Task: estimate the HSE06 result for LiCdInTe2Se (space group No. 1).
Answer: theoretical band gap 1.99 eV